First-principles data

According to the study of a defect (r2SCAN, against HSE06's band edges), a chromium substitutional on boron in AgBS<sub>2</sub> (I-42d) has a defect's formation energy in mid-gap, under the growth that favours it of 1.13 eV.

At the r2SCAN+rVV10 level, amorphous Ge13Se53S26Te8 (remark: a learned potential made the glass) shows a density of 3.81 g/cm³.

At the DFT (r2SCAN) level, PrLa<sub>2</sub>K<sub>3</sub>O<sub>6</sub> (C2/m) shows an electrons per atom (filled shells, K 3p) of 6.0, a band centre from the valence band top (filled shells, K 3p) of -12.29 eV, an electrons per atom (filled shells, La 5d) of 1.2, a band centre from the valence band top (filled shells, La 5d) of -1.34 eV, an electrons per atom (filled shells, La 4f) of 0.2 and a band centre from the valence band top (filled shells, La 4f) of -0.49 eV.

According to DFT (r2SCAN), In<sub>3</sub>RbO<sub>5</sub> (Pnma) has a shear modulus of 35 GPa and a Young's modulus of 93 GPa.

According to PET-MAD-S 1.6 (machine-learned potential), Al<sub>2</sub>GaSb<sub>3</sub> (P31m) has a formation energy of -0.24 eV/atom.

According to hybrid DFT (HSE06), an antimony substitutional on lanthanum in melt-quenched amorphous La<sub>0.4</sub>O<sub>0.6</sub> (mean over sites) (remark: this method failed its lab check; a learned potential made the glass) has an effective correlation energy U (charge +1) of -1.81 eV and an effective correlation energy U (charge 0) of 2.49 eV.

At the r2SCAN+rVV10 with HSE06 band edges level, VN(100)/RbHoS<sub>2</sub>(10-14), coincidence cell 2 (remark: this method failed a lab check: a barrier's change between two metals on one substrate; 4f levels left out) shows an electron barrier of 0.987 eV and a hole barrier of 2.17 eV.

At the DFT (r2SCAN) level, IrRh<sub>4</sub>Cr (Cmmm) shows an elastic constant (C11) of 420 GPa, an elastic constant (C12) of 175 GPa, an elastic constant (C13) of 192 GPa, an elastic constant (C22) of 429 GPa, an elastic constant (C23) of 175 GPa and an elastic constant (C33) of 424 GPa.

According to DFT (r2SCAN), AlCrSc<sub>2</sub>C (P4/mmm) has a field gradient Vzz (Sc) of -8.59 ×10²¹ V/m², a field gradient's asymmetry (Sc) of 0.22, a quadrupole coupling size (Sc) of 45.7 MHz, a highest NQR line (Sc) of 9.75 MHz, a field gradient Vzz (Cr) of -14.0 ×10²¹ V/m² and a field gradient's asymmetry (Cr) of 0.00.

According to r2SCAN+rVV10 with HSE06 band edges, antisite selenium on the cadmium sublattice in ordered Cd<sub>0.5</sub>Zn<sub>0.5</sub>Se (I-42d) has a unpaired electrons (charge +2) of 0.00, a unpaired electrons (charge +1) of 1, a unpaired electrons (charge 0) of 0.00, a unpaired electrons (charge -1) of 1 and a unpaired electrons (charge -2) of 0.00.

At the DFT (r2SCAN) level, Dy3Cu3Sb4 (I-43d) shows a quadrupole coupling size (Sb) of 220 MHz and a highest NQR line (Sb) of 65.9 MHz.

According to DFT (r2SCAN), Al<sub>5</sub>Zn<sub>2</sub>La (Immm) has an interband ε2 (3 eV) of 19 and an interband ε2 (5 eV) of 5.1.

At the hybrid DFT (HSE06) level, TiMn<sub>2</sub>O<sub>6</sub> (C2/m) shows a calculated band gap of 3.37 eV.

According to hybrid DFT (HSE06), the (001) surface of Y2OS2 (P21/c) (ending in S over S and O, from the bulk band edges) has a surface electron affinity of 3.20 eV.

At the BEEF-vdW level, the (110) surface plane of Zr<sub>5</sub>Se<sub>4</sub> (I4/m) (14.6 Å film) shows a density of states within about 0.2 eV of the Fermi level of 0.574 states/eV per atom.

According to DFT (r2SCAN), the (100) surface plane of VCrON (Pmm2) has a surface energy of 1.98 J/m2.